Within r²SCAN, orthorhombic Fe₃W (Immm, no. 71) is found to have a wavelength (dip in reflectance) of 390 nm and a reflectance (dip in reflectance) of 51 %.
Within r2SCAN+rVV10, BaGa2Te4 (P4/nbm) is found to have an electron mass (in the ab plane) of 0.25 m_e and an electron mass (along c) of 0.24 m_e.
C7H12N2O6 (P21) was studied in HSE, where its computed least direct gap equals 3.89 eV and its computed band gap with spin-orbit coupling equals 3.89 eV.
The (110) surface of IrPdGa2 (Fm-3m) was studied in r²SCAN, where its work function equals 4.86 eV.